Computed values

* Ti2Cr2C3 in R-3m, rich: C: DFT-r2SCAN surface energy of the lowest termination of the easiest face at the C-rich limit 1.64 J/m², work function of the lowest termination of the easiest face at the C-rich limit 3.97 eV